- Zr6VBr11 (P-1, #2): r2SCAN+rVV10 magnetic moment 0.00 μB per formula unit
- CuNiCoFeO4 (P21/m): r2SCAN+U magnetic moment 0.00 μB per formula unit
- WTi2Se6 (P-31m): TM (remark: another spin order may be lower) magnetic moment 1.82 μB per formula unit
- V2F5 (C2/c, #15): r2SCAN+rVV10 magnetic moment 5.00 μB per formula unit
- Ba4ZrTi3O12 (R3m): r2SCAN+rVV10 magnetic moment 0.00 μB per formula unit
- ZnNiO2 (R-3m, #166): r2SCAN+U magnetic moment 0.00 μB per formula unit
- Hg2HfSe2 (P-3m1, #164): r2SCAN+rVV10 magnetic moment 0.00 μB per formula unit
- Hf3Nb3Sn2 (R32, #155): r²SCAN (remark: the magnetic order is undecided) magnetic moment 0.00 μB per formula unit